DFT results

SeTeTi (P3m1) by rev-vdW-DF2 => conventional cell volume (3 atoms) 73.01 Å³
H-phase AlNTi2 by r2SCAN, at 300 K with vibrations => unit cell volume (Z = 2) 105.6 Å³
Al3CuTi2 (Pm) by DFT (r2SCAN) => volume of the unit cell 92.03 Å³, number of formula units Z 1
IrLa2 (Pnnm) by r2SCAN+SOC => volume of the conventional unit cell 201.9 Å³, number of atoms in the cell 6
HfInNb3Pt (P1) by DFT (r2SCAN) => cell volume (Z = 2) 220.6 Å³
LiNa3O4 (Amm2) by vdW-DF3-opt2 => unit cell volume 223.0 Å³, number of formula units Z 2
pyrite-type RuSe2 by DFT (LDA) => unit cell volume 209.1 Å³, number of atoms in the cell 12
LiZr (P4/nmm) by PET-OMat-S (machine-learned potential) => volume of the unit cell 86.83 Å³, number of formula units Z 2
F5RuSr (C2/c) by DFT (r2SCAN) => unit cell volume 466.2 Å³, number of formula units Z 4
GdSi (Pnma) by vdW-DF3-opt2 => unit cell volume (Z = 4) 176.2 Å³, volume per atom 22.02 Å³
Ir2Zr (Cmmm) by r2SCAN+rVV10 => unit cell volume 192.6 Å³, number of formula units Z 4, volume per atom 16.05 Å³
LaSc4 (I4/mmm) by DFT-PBEsol => volume of the conventional unit cell 256.8 Å³, number of formula units Z 2